Computed values

CdS0.8125Se0.1875/MgSe0.9375Te0.0625 interface, coherently strained to (001)-oriented Hg0.6875Zn0.3125Se by HSE06 with spin–orbit coupling -> conduction band offset E_c(MgSe0.9375Te0.0625) − E_c(CdS0.8125Se0.1875) 1.21 eV, valence band offset E_v(CdS0.8125Se0.1875) − E_v(MgSe0.9375Te0.0625) 0.123 eV, theoretical band gap E_g of CdS0.8125Se0.1875 1.86 eV, theoretical band gap E_g of MgSe0.9375Te0.0625 3.19 eV
La0.5Bi0.5ScO3/strontium hafnate interface, coherently strained to (001)-oriented NdScO3 by a dielectric-dependent hybrid with spin–orbit coupling (remark: this method failed a lab check: barrier for electrons) -> conduction band offset E_c(SrHfO3) − E_c(La0.5Bi0.5ScO3) 1.33 eV
BiAlO3/CaHf0.25Ti0.75O3 on BiAlO3(001) by a dielectric-dependent hybrid with spin–orbit coupling (remark: this method failed a lab check: barrier for electrons) -> conduction band offset E_c(CaHf0.25Ti0.75O3) − E_c(BiAlO3) 0.084 eV
ZnS0.625Se0.1875Te0.1875/ZnS0.1875Se0.8125 interface, coherently strained to (001)-oriented GaAs by HSE06 with spin–orbit coupling -> conduction band offset E_c(ZnS0.1875Se0.8125) − E_c(ZnS0.625Se0.1875Te0.1875) -0.089 eV, valence band offset E_v(ZnS0.625Se0.1875Te0.1875) − E_v(ZnS0.1875Se0.8125) 0.133 eV, theoretical band gap E_g of ZnS0.625Se0.1875Te0.1875 2.354 eV, theoretical band gap E_g of ZnS0.1875Se0.8125 2.399 eV
In0.25Al0.75N/In0.0625Al0.375Ga0.5625N interface, coherently strained to (0001)-oriented GaN by HSE06 with spin–orbit coupling -> conduction band offset E_c(In0.0625Al0.375Ga0.5625N) − E_c(In0.25Al0.75N) 0.123 eV, theoretical band gap E_g of In0.25Al0.75N 3.569 eV, theoretical band gap E_g of In0.0625Al0.375Ga0.5625N 3.664 eV
Ba0.5Sr0.5Sn0.25Ti0.75O3/potassium niobate interface, coherently strained to (001)-oriented Ba0.5Sr0.5Sn0.25Ge0.75O3 by a dielectric-dependent hybrid with spin–orbit coupling (remark: this method failed a lab check: barrier for electrons) -> conduction band offset E_c(KNbO3) − E_c(Ba0.5Sr0.5Sn0.25Ti0.75O3) -0.739 eV
In0.25Al0.75Sb/GaAs0.0625Sb0.9375 on GaSb(001) by HSE06 with spin–orbit coupling -> conduction band offset E_c(GaAs0.0625Sb0.9375) − E_c(In0.25Al0.75Sb) -0.533 eV, valence band offset E_v(In0.25Al0.75Sb) − E_v(GaAs0.0625Sb0.9375) -0.229 eV, theoretical band gap E_g of In0.25Al0.75Sb 1.262 eV, theoretical band gap E_g of GaAs0.0625Sb0.9375 0.500 eV
Zn0.125Cd0.875Se/Zn0.3125Cd0.6875S0.5625Se0.375Te0.0625 interface, coherently strained to (001)-oriented Zn0.25Cd0.75Se by HSE06 with spin–orbit coupling -> conduction band offset E_c(Zn0.3125Cd0.6875S0.5625Se0.375Te0.0625) − E_c(Zn0.125Cd0.875Se) 0.198 eV, valence band offset E_v(Zn0.125Cd0.875Se) − E_v(Zn0.3125Cd0.6875S0.5625Se0.375Te0.0625) 0.0689 eV, theoretical band gap E_g of Zn0.125Cd0.875Se 1.44 eV, theoretical band gap E_g of Zn0.3125Cd0.6875S0.5625Se0.375Te0.0625 1.70 eV
β-Al0.75Ga1.25O3/β-Al0.5In0.25Ga1.25O3 interface, coherently strained to (010)-oriented β-Al0.5In0.25Ga1.25O3 by a dielectric-dependent hybrid with spin–orbit coupling -> conduction band offset E_c(β-Al0.5In0.25Ga1.25O3) − E_c(β-Al0.75Ga1.25O3) -0.512 eV, theoretical band gap E_g of β-Al0.75Ga1.25O3 5.718 eV, theoretical band gap E_g of β-Al0.5In0.25Ga1.25O3 5.135 eV
magnesium telluride/Cd0.125Mg0.875Te interface, coherently strained to (001)-oriented CdTe by HSE06 with spin–orbit coupling -> conduction band offset E_c(Cd0.125Mg0.875Te) − E_c(MgTe) -0.198 eV, valence band offset E_v(MgTe) − E_v(Cd0.125Mg0.875Te) -0.097 eV, theoretical band gap E_g of MgTe 2.935 eV, theoretical band gap E_g of Cd0.125Mg0.875Te 2.640 eV
potassium niobate/K0.5Ag0.5TaO3 interface, coherently strained to (001)-oriented K0.5Ag0.5TaO3 by a dielectric-dependent hybrid with spin–orbit coupling (remark: this method failed a lab check: barrier for electrons) -> conduction band offset E_c(K0.5Ag0.5TaO3) − E_c(KNbO3) 0.758 eV
In0.875Ga0.125P/In0.6875Ga0.3125P interface, coherently strained to (001)-oriented In0.6875Ga0.3125P by HSE06 with spin–orbit coupling -> conduction band offset E_c(In0.6875Ga0.3125P) − E_c(In0.875Ga0.125P) 0.107 eV, valence band offset E_v(In0.875Ga0.125P) − E_v(In0.6875Ga0.3125P) 0.059 eV, theoretical band gap E_g of In0.875Ga0.125P 1.466 eV, theoretical band gap E_g of In0.6875Ga0.3125P 1.632 eV
GaAs0.125P0.875/Al0.6875Ga0.3125As0.125P0.875 interface, coherently strained to (001)-oriented GaAs by HSE06 with spin–orbit coupling -> conduction band offset E_c(Al0.6875Ga0.3125As0.125P0.875) − E_c(GaAs0.125P0.875) -0.197 eV, valence band offset E_v(GaAs0.125P0.875) − E_v(Al0.6875Ga0.3125As0.125P0.875) 0.415 eV, theoretical band gap E_g of GaAs0.125P0.875 1.61 eV, theoretical band gap E_g of Al0.6875Ga0.3125As0.125P0.875 1.83 eV
In0.25Al0.25Ga0.5As0.75P0.25/GaAs0.8125P0.1875 on GaAs(001) by HSE06 with spin–orbit coupling -> conduction band offset E_c(GaAs0.8125P0.1875) − E_c(In0.25Al0.25Ga0.5As0.75P0.25) -0.0765 eV, valence band offset E_v(In0.25Al0.25Ga0.5As0.75P0.25) − E_v(GaAs0.8125P0.1875) -0.112 eV, theoretical band gap E_g of In0.25Al0.25Ga0.5As0.75P0.25 1.65 eV, theoretical band gap E_g of GaAs0.8125P0.1875 1.46 eV
germanium/Si0.59375Ge0.40625 interface, coherently strained to (001)-oriented Ge by HSE06 with spin–orbit coupling -> conduction band offset E_c(Si0.59375Ge0.40625) − E_c(Ge) -0.432 eV, valence band offset E_v(Ge) − E_v(Si0.59375Ge0.40625) 0.330 eV, theoretical band gap E_g of Ge 0.716 eV, theoretical band gap E_g of Si0.59375Ge0.40625 0.614 eV
Al0.9375Ga0.0625Sb/In0.875Al0.125As0.625Sb0.375 interface, coherently strained to (110)-oriented In0.1875Ga0.8125Sb by HSE06 with spin–orbit coupling -> conduction band offset E_c(In0.875Al0.125As0.625Sb0.375) − E_c(Al0.9375Ga0.0625Sb) -1.162 eV, valence band offset E_v(Al0.9375Ga0.0625Sb) − E_v(In0.875Al0.125As0.625Sb0.375) -0.066 eV, theoretical band gap E_g of Al0.9375Ga0.0625Sb 1.487 eV, theoretical band gap E_g of In0.875Al0.125As0.625Sb0.375 0.259 eV